{"compound": "CsAlO2", "space_group": "Fd-3m", "method": "PBE", "volume of the unit cell (32 atoms) [Å³]": 554.0, "volume per atom [Å³]": 17.31}
{"compound": "PbTe₂", "space_group": "Pnnm, #58", "method": "PBEsol", "volume of the unit cell (6 atoms) [Å³]": 227.3}
{"compound": "B1 scandium phosphide", "method": "r2SCAN", "volume of the unit cell (8 atoms) [Å³]": 150.4}
{"compound": "ordered Sn₀.₅Ge₀.₅Se", "space_group": "R-3m, #166", "method": "r2SCAN", "volume of the unit cell (hexagonal axes, 12 atoms) [Å³]": 294.7}
{"compound": "Y₂Ni₂In", "space_group": "Immm, #71", "method": "PET-OMat-S (machine-learned potential)", "volume of the unit cell (10 atoms) [Å³]": 202.1, "volume per atom [Å³]": 20.21}
{"compound": "LaPd₂Al₄", "space_group": "Pnma, #62", "method": "r2SCAN", "volume of the unit cell (Z = 4) [Å³]": 527.0}
{"compound": "Cs2Tl3Pb", "space_group": "C2/c", "method": "r2SCAN", "volume of the unit cell [Å³]": 1058, "number of formula units Z": 4, "volume per atom [Å³]": 44.08}
{"compound": "titanium diarsenide", "space_group": "Pnma, #62", "method": "r2SCAN", "volume of the unit cell (Z = 4) [Å³]": 202.1}